Task: estimate the r²SCAN result for VW2Mo (F-43m).
Answer: real part of the dielectric function at 633 nm -1.5 and imaginary permittivity ε″ at 633 nm 26

Task: estimate the r²SCAN result for La2RuAuC (P4/mmm).
Answer: real part of the dielectric function at 633 nm -4.7 and imaginary permittivity ε″ at 633 nm 18

Task: estimate the r²SCAN result for Zr5Al3N (No. 193).
Answer: real part of the dielectric function at 633 nm -1.3 and imaginary permittivity ε″ at 633 nm 19

Task: estimate the r²SCAN result for fcc cobalt.
Answer: real part of the dielectric function at 633 nm -7.5 and imaginary permittivity ε″ at 633 nm 21